{"compound": "Sn2Se3", "space_group": "Pnma", "method": "r2SCAN+rVV10", "m*_DOS (electrons) [mₑ]": 0.90, "CB effective density of states at room temperature [cm^-3]": 2.1e+19, "energy of the next conduction band above the lowest one [eV]": 0.14, "hole effective mass [mₑ]": 0.93, "valence band DOS mass [mₑ]": 2.1, "effective density of states at the valence band edge at room temperature [cm^-3]": 7.6e+19}
{"compound": "trigonal AgGa8Al6", "space_group": "P-3", "method": "r2SCAN", "reflectivity for light of wavelength 450 nm [%]": 81, "reflectivity for light of wavelength 550 nm [%]": 81, "reflectivity for light of wavelength 633 nm [%]": 81, "reflectivity for light of wavelength 650 nm [%]": 81}